r2SCAN predicts that hexagonal Li₃Ge [P6₃/mcm] has a spectral width of the transparent region above the lowest plasmon frequency of 0.00 eV, a width of the photon-energy range with indefinite permittivity of 0.15 eV, a CIELAB chroma C*_ab of 8, a L* value of 87, an a* of -1 and a CIELAB b* of 8.